| crystal | space group | theory | spin-splitting energy ΔE (VB) [meV] | spin-splitting coefficient αVB [eV Å] | spin-orbit-induced spin splitting in the conduction band [meV] | spin-splitting parameter α of the conduction band [eV Å] |
|---|---|---|---|---|---|---|
| Tl2ScInBr6 | #148 | r2SCAN + SOC | 0.00 | 0.00 | 0.00 | 0.00 |
| Ba3BN3 | #123 | r2SCAN + SOC | 0.00 | 0.00 | 0.00 | 0.00 |
| K2BaCeSe4 | #10 | r2SCAN + SOC | 0.00 | 0.00 | 0.00 | 0.00 |
| NaTlAc2Te4 | #10 | r2SCAN + SOC | 0.00 | 0.00 | 0.00 | 0.00 |
| K4UO2(PO4)2 | #137 | r2SCAN + SOC | 0.00 | 0.00 | 0.00 | 0.00 |
| Hg2Nb2O7 | #227 | r2SCAN + SOC | 0.00 | 0.00 | 0.00 | 0.00 |
| C16H11N4O3Re | #2 | r2SCAN + SOC | 0.00 | 0.00 | 0.00 | 0.00 |
| Ca3InAs3 | #62 | r2SCAN + SOC | 0.00 | 0.00 | 0.00 | 0.00 |